formula  space group  system  theory  total magnetic moment per atom [μ_B/atom]  lab value
AgMnF₆  P-1  -  r2SCAN+U  0.25  -
gupeiite (Fe₃Si)  -  uniaxial strain ε = -2.4% along [001]  LDA (VWN)  1.21  unstrained Fe3Si (D0_3, Fm-3m): saturation moment per atom = 1.15 μB (polycrystal, 300 K, MPMS magnetometry)
SiB2P2  I41md  -  r²SCAN  0.00  -
cubic Laves phase GdAl₂  -  -  revPBE  2.47  saturation moment per atom = 2.37 μB
Mg₄MnSTe₄(1 0 0)  I-4  19.7 Å thick film  HSE06  0.50  -
CsRbRuF6  P312  -  r²SCAN  0.22  -
Ag(NO₃)₂  P2₁/c  -  r2SCAN+rVV10  0.11  -
La₃NiSn₃  C2/m  -  r²SCAN  0.14  -
YGe₃N₅  P2₁  -  r²SCAN  0.00  -
InAlP₂  P3m1  -  LAK  0.00  -
MoNiB₂  Pnma  -  r²SCAN  0.00  -
LuNb₅C₆  C2/m  -  r²SCAN  0.00  -
Zn₂VSe₄  I-4  +2.4% (001) biaxial strain, out-of-plane dimension fixed  r²SCAN  0.14  -
NbWSeS3  Pm  -  r2SCAN+rVV10  0.00  -
Cs₂NpBr₄F₂  C2/m  -  r2SCAN+U  0.33  -
orthorhombic PdS2  Pbca  -  r2SCAN+rVV10  0.00  -